Computed values

Cs2KNaTe2 (#72); r2SCAN+rVV10; m*_DOS (electrons) 0.26 m₀; conduction-band effective DOS at room temperature 3.4e+18 cm^-3; energy separation between the two lowest conduction bands 0.34 eV; mh 2.6 m₀; density of states effective mass of holes 3.6 m₀; NV (300 K) 1.7e+20 cm^-3
Hf2NbSi2 (#127); r²SCAN; optical absorption per unit volume of a small spherical particle in water between 400 and 700 nm 13 μm²/μm³; optical absorption per unit volume of a small spherical particle in water between 700 and 1350 nm 5.5 μm²/μm³
La2Ni3Ga (#69); r²SCAN; product of resistivity and electron mean free path along the least favourable axis 18.8 ×10⁻¹⁶ Ω m²
ZrTi3Te8 (#166); HSE; calculated energy band gap 0.00 eV
La2ZnSb (#38); r2SCAN+rVV10; partial DOS of La 5d states at EF per eV and La atom 1.06; partial DOS of La 4f states at EF per eV and La atom 0.077; partial DOS of Zn 3d states at EF per eV and Zn atom 0.011; partial DOS of Sb 5s states at EF per eV and Sb atom 0.010; partial DOS of Sb 5p states at EF per eV and Sb atom 0.081
Y3FeIn2Al3 (P-62m); r²SCAN; net spin moment 0.00 μ_B/atom
RhSn (#198); r²SCAN; second-order elastic constant C11 243 GPa; second-order elastic constant C12 119 GPa; second-order elastic constant C44 63.1 GPa
Ti4In2C (#58), double counting: fixed, bands: r2scan, kelvin: 600; r2SCAN+DMFT at 600 K with a fixed double counting, paramagnetic; charge gap of the paramagnetic DMFT solution 0.0 eV; mass enhancement m*/m from DFT+DMFT 1.22; Sommerfeld constant per formula unit calculated within DMFT 20.4 mJ/(mol K²); largest long-lived local moment of the paramagnet along a single axis from dynamical mean-field theory 0.23 μ_B; maximum DMFT instantaneous local moment √⟨m_z²⟩ 1.60 μ_B